DFT results

We ran r2SCAN meta-GGA on YWN$_{2}$ [Pnma] and found that its bare conduction-electron plasma energy E$_{p}$ is 1.82 eV, its smallest eigenvalue of the unscreened plasma frequency tensor is 1.48 eV, its energy of the lowest-lying plasmon is 14.76 eV, its solar-weighted absorptance of an optically thick sample is 62 %, its light transmittance τ$_{v}$ of a 10 nm layer is 43 % and its spectral width of the hyperbolic regime is 0.00 eV.
When AgTeF$_{6}$ [Fm-3m] is calculated with DFT-LDA, the lowest zone-center optical phonon frequency (negative if imaginary) is -30.16 1/cm.
When Ti6Zn5In [Immm] is calculated with r2SCAN meta-GGA, the bulk modulus K is 112 GPa.
We ran r2SCAN meta-GGA on CeCo3B2 [P6/mmm] and found that its average net Bader charge per Ce atom is 1.27 e, its average net Bader charge per Co atom is -0.10 e and its average net Bader charge per B atom is -0.49 e.
We ran r2SCAN meta-GGA on LaNiRhSnAs [P4/nmm] and found that its main component V$_{zz}$ of the EFG tensor at La is 6.42 ×10²¹ V/m², its quadrupole asymmetry parameter for lanthanum is 0.00, its magnitude of the La quadrupole coupling constant is 32.0 MHz, its La NQR frequency ν$_{NQR}$ (highest line) is 6.85 MHz, its main component V$_{zz}$ of the EFG tensor at Ni is 1.12 ×10²¹ V/m² and its quadrupole asymmetry parameter for nickel is 0.00.
We ran PET-OMAD-S (machine-learned potential) on a neutral Bi$_{i}$ center in Sc$_{10}$Ga$_{3}$Bi$_{3}$ [P-62m] (vs. pure elements, 32 atoms/cell) and found that its E$_{f}$ is -0.7 eV.
When a SrO (100)/tetragonal ZrO$_{2}$ (100) junction, lattice match 3 is calculated with r2SCAN+rVV10, the ideal work of separation is 1.91 J/m2, the shortest distance across the interface is 2.22 Å and the interfacial dipole shift is -2.42 eV.
We ran EAM (force field) on Pd$_{5}$Ni$_{7}$ [Cmmm] and found that its cell volume per atom is 13 Å^3/atom.